Simulation summary

monoclinic PdV2Se6 (palladium vanadium selenide) [C2/m]; rev-vdW-DF2; cell volume V 354.5 Å³; number of atoms in the cell 18
tetragonal BeInAlS4 (beryllium indium aluminum sulfide) [I-4]; MACE-MPA-0 (machine-learned potential); unit cell volume 300.7 Å³; number of formula units Z 2; volume per atom 21.48 Å³
NiSi [P63/mmc]; DFT-LDA; cell volume V (Z = 2) 58.61 Å³
tetragonal Si2GeC [P-4m2]; PW91; unit cell volume (4 atoms) 61.63 Å³
VCuCd2 [P4/mmm]; DFT (PBEsol); conventional cell volume 66.26 Å³; number of formula units Z 1
Cs4AgSnBi2 [Pma2]; r2SCAN+rVV10; unit cell volume (Z = 2) 707.5 Å³; volume per atom 44.22 Å³
triclinic P3O2F11 [P1]; r2SCAN+D4; unit cell volume 223.8 Å³; number of formula units Z 1; volume per atom 13.99 Å³
tetragonal La5Rh15B4 (lanthanum rhodium boride) [P4/mmm]; r2SCAN meta-GGA; unit cell volume (24 atoms) 378.0 Å³